Calculated properties

Compound; Symmetry; System; Method; E_f(q = +1, EF = E_VBM) [eV]; E_f(q = 0, EF = E_VBM) [eV]; E_f(q = -1, EF = E_VBM) [eV]
CdGeAsP; I212121, orthorhombic; oxygen at the arsenic position (OAs), growth conditions giving the lowest defect formation energy; r2SCAN with HSE06 band edges; 1.50; 2.32; 2.52